Calculated properties

According to r2SCAN, YIn2CrS6 (R3) has a conduction-band effective mass parallel to the ab plane of 2.2 m_0 and a me* along c of 2.3 m_0.

At the r2SCAN level, LiNbO3 (P4mm) shows a conduction-band effective mass parallel to the ab plane of 0.37 m_0.

At the r2SCAN+rVV10 level, C10H10AgBF4N4S (P21212) shows an electron effective mass along a of 2.4 m_0 and an effective electron mass in the b direction of 21 m_0.

According to r2SCAN, Ag2CdTiS4 (I-42m) has a conduction-band effective mass parallel to the ab plane of 0.73 m_0 and a me* along c of 4.3 m_0.

According to r2SCAN+rVV10, Ba(OH)2·H2O (Pmc21) has a me* along c of 0.45 m_0, an effective electron mass in the b direction of 0.49 m_0 and an electron effective mass along a of 0.57 m_0.

According to r2SCAN, CaLaO2(O2) (Cm) has an effective electron mass at 17° to the a direction of 2.1 m_0, a me* at 17° from the ab-plane normal of 2.8 m_0 and an effective electron mass in the b direction of 5.5 m_0.

According to r2SCAN, YMgB5O10 (P21/c) has a me* along c of 1.5 m_0, an effective electron mass in the b direction of 1.6 m_0 and a conduction-band effective mass along the bc-plane normal of 3.0 m_0.

At the r2SCAN level, ZnHf(SO4)3 (R3c) shows a conduction-band effective mass parallel to the ab plane of 4.0 m_0 and a me* along c of 3.6 m_0.

According to r2SCAN+rVV10, RbPuTe2 (R-3m) has a conduction-band effective mass parallel to the ab plane of 6.5 m_0.

At the r2SCAN level, AgBiS2 (I41/amd) shows a conduction-band effective mass parallel to the ab plane of 0.11 m_0 and a me* along c of 1.2 m_0.

At the r2SCAN+U level, Ca2CoWO6 (C2/m) shows an effective electron mass in the b direction of 0.83 m_0, a me* at 26° from the ab-plane normal of 5.0 m_0 and an electron effective mass along a direction 6° from [10−1] of 24 m_0.

At the r2SCAN+U level, ZnCoFe4O8 (R3m) shows a conduction-band effective mass parallel to the ab plane of 2.2 m_0 and a me* along c of 12 m_0.